Computed values

When Ga (space group R-3m) is calculated with DFT (PBEsol), the cell volume (hexagonal axes) is 775.6 Å³ and the number of atoms in the cell is 36.
When Se (space group C2/m) is calculated with HSE06+D3(BJ), the conventional cell volume is 430.4 Å³ and the number of atoms in the cell is 16.
We ran N12 on V2BC (space group Amm2) and found that its cell volume (Z = 2) is 67.27 Å³.
We ran DFT (PBEsol) on TiGaAl2 (space group I4/mmm) and found that its unit-cell volume is 123.9 Å³, its number of atoms in the cell is 8 and its volume per atom is 15.49 Å³.